Task: estimate the vdW-DF2 result for Mo3S4Te2 (Cm).
Answer: unit cell volume (Z = 2) 414.1 Å³

Q: What does PBE+U give for LaMnSO6 (C2/c)?
A: The unit cell volume is 438.5 Å³, the number of atoms in the cell is 36 and the volume per atom is 12.18 Å³.

Task: estimate the GGA-PBE result for L10 PdAu (P4/mmm).
Answer: unit-cell volume 33.09 Å³ and number of formula units Z 1

Q: What does r2SCAN meta-GGA give for Ba2Sr6RhPt (Fm-3m)?
A: The unit cell volume (Z = 4) is 1795 Å³.

Task: estimate the MACE-MPA-0 (machine-learned potential) result for CoMgZn3O5 (Imm2).
Answer: volume of the unit cell (Z = 2) 201.9 Å³

Task: estimate the GGA-PBE result for titanium dioxide (P3_121).
Answer: unit cell volume 171.8 Å³ and number of atoms in the cell 9

Q: What does rVV10 give for C16H22Br6F2Sb2Sn (P-1)?
A: The unit cell volume (49 atoms) is 685.1 Å³.

Task: estimate the GFN1-xTB (tight binding) result for Al5Ga3As6Sb2 (Cm).
Answer: volume of the conventional unit cell 746.1 Å³ and number of atoms in the cell 32

Q: What does GGA-PBEsol give for Bi3FeMo2O12 (C2/c)?
A: The volume of the conventional unit cell is 978.5 Å³, the number of formula units Z is 4 and the volume per atom is 13.59 Å³.

Q: What does GGA-PBEsol give for AgAlGeSe2S2 (C2)?
A: The volume of the conventional unit cell (14 atoms) is 319.4 Å³.

Q: What does SevenNet-l3i5 (machine-learned potential) give for Al5Ni4 (I4/mmm)?
A: The unit-cell volume is 226.8 Å³, the number of atoms in the cell is 18 and the volume per atom is 12.60 Å³.

Task: estimate the MEAM (force field) result for iron palladium (Pm-3m) (remark: not the ground state).
Answer: volume of the unit cell 26.27 Å³, number of formula units Z 1 and volume per atom 13.13 Å³

Task: estimate the EAM (force field) result for Cu2Ag (I4/mmm).
Answer: conventional cell volume 84.13 Å³ and number of atoms in the cell 6

Task: estimate the PET-OMat-S (machine-learned potential) result for Mg2YNi2 (I4/mmm).
Answer: cell volume 182.9 Å³, number of atoms in the cell 10 and volume per atom 18.29 Å³

Task: estimate the r²SCAN+rVV10 result for SrTh2As3 (Immm).
Answer: conventional cell volume 336.5 Å³ and number of atoms in the cell 12

Task: estimate the r2SCAN meta-GGA result for Ag12V12BrF71 (Pm).
Answer: unit cell volume 1424 Å³ and number of formula units Z 1

Task: estimate the r2SCAN meta-GGA result for Gd2SiO4Te (Pbcm).
Answer: conventional cell volume (Z = 4) 486.7 Å³

Q: What does PBE+rVV10L give for rock-salt PbSe (Fm-3m)?
A: The unit cell volume is 235.4 Å³, the number of atoms in the cell is 8 and the volume per atom is 29.43 Å³.

Task: estimate the r²SCAN+rVV10 result for Hf4Fe2PdPtSb4 (I-4).
Answer: volume of the unit cell (24 atoms) 470.2 Å³

Task: estimate the optB86b-vdW result for RhCu (P4/nmm).
Answer: cell volume 51.35 Å³, number of atoms in the cell 4 and volume per atom 12.84 Å³

Q: What does r2SCAN meta-GGA give for La2Bi4O9 (P-1)?
A: The unit-cell volume is 529.8 Å³ and the number of atoms in the cell is 30.

Q: What does GGA-PBEsol give for Ag2HgGeO4 (C2)?
A: The unit cell volume is 230.2 Å³ and the number of formula units Z is 2.

Task: estimate the GGA-PBEsol result for CdVO3 (I4/mcm) (remark: doubtful).
Answer: unit cell volume 209.3 Å³ and number of atoms in the cell 20

Q: What does PET-OMat-S (machine-learned potential) give for Cs2PbSnCl6 (P4/m)?
A: The unit cell volume (Z = 1) is 360.7 Å³.

Q: What does SCAN give for CaZrIn3Sn3 (P4mm)?
A: The cell volume (Z = 1) is 193.5 Å³.

Task: estimate the GGA-PBE result for Hg2P3 (C2/m).
Answer: unit cell volume (Z = 4) 472.4 Å³

Q: What does r2SCAN meta-GGA give for rock-salt zirconium carbide (Fm-3m)?
A: The volume of the unit cell (8 atoms) is 104.7 Å³.

Q: What does r2SCAN meta-GGA give for Cr2ZnC (P6_3/mmc)?
A: The unit cell volume (8 atoms) is 90.40 Å³.

Q: What does r2SCAN meta-GGA give for SrPbCu2O4 (I4mm)?
A: The unit cell volume (Z = 2) is 216.8 Å³.

Q: What does GGA-PBEsol give for CaMgSi (P63mc)?
A: The volume of the conventional unit cell is 133.1 Å³ and the number of formula units Z is 2.

Task: estimate the MACE-MPA-0 (machine-learned potential) result for NbPd4 (I4/m).
Answer: unit-cell volume (10 atoms) 157.6 Å³

Task: estimate the r2SCAN meta-GGA result for Co2FeGa (Fm-3m).
Answer: unit cell volume 182.4 Å³, number of atoms in the cell 16 and volume per atom 11.40 Å³